Computed values

According to DFT (r2SCAN), tetragonal Ta4NiP (P4/nbm, #125) has a net magnetic moment of 0.00 μB per formula unit. At the DFT (r2SCAN) level, Nb3Ga2C (P4132) shows a total magnetic moment per formula unit of 0.00 μB. At the DFT (r2SCAN) level, GdYAc2O6 (P21/c) (remark: the magnetic order is undecided) shows a magnetic moment of 7.0 μB per formula unit. According to hybrid DFT (HSE06), triclinic Ho21Ga40Sb2 (P-1, #2) (remark: 4f moments left out) has a total magnetic moment of 0.00 μB/formula unit. According to AM05, tetragonal Sr2TiRuO6 (I4/m, #87) has a total magnetic moment of 1.73 μB per formula unit. At the DFT (r2SCAN) level, orthorhombic GdCoSn2 (Cmmm, #65) (remark: another spin order may be lower) shows a total magnetic moment of 7.06 μB per formula unit. According to DFT (r2SCAN), CsReCl6 (R-3) has a total magnetic moment of 2.0 μB per formula unit. At the DFT (r2SCAN) level, monoclinic Al3Np(BO3)4 (C2, #5) shows a total magnetic moment of 4.0 μB per formula unit. According to optB86b-vdW, Ta2TeSe3 (P63mc) has a M_tot per f.u. of 0.00 Bohr magnetons. According to r²SCAN+rVV10, rhombohedral PtTe (R-3m, #166) has a magnetic moment of 0.00 μB per formula unit. According to hybrid DFT (HSE06), orthorhombic MnFeCo6B4 (Amm2, #38) (remark: another spin order may be lower) has a net moment of 14.66 μB/formula unit. According to DFT-PBEsol, cubic Sr2FeRuO6 (Fm-3m, #225) (remark: other calculations of this phase find no net moment) has a magnetic moment of 5.98 μB/formula unit. According to DFT (r2SCAN), tetragonal Lu4FeCo3C4 (P42/mmc, #131) has a magnetic moment of 0.00 μB per formula unit. At the DFT-PBEsol level, tetragonal Pd9Ni2Au (P4/mmm, #123) (remark: another spin order may be lower) shows a net moment of 3.33 μB/formula unit. At the LDA (VWN) level, tetragonal CuMnSb (I-4m2, #119) shows a net moment per formula unit of 0.00 μB. According to DFT-PBEsol, tetragonal Y3Co2Ni (P4/mmm, #123) has a magnetic moment per formula unit of 0.95 μB.